{"compound": "HfNi9Ge2", "space_group": "P4/mmm, tetragonal", "method": "r2SCAN", "total DOS at the Fermi energy calculated with SOC [per eV per atom]": 0.41}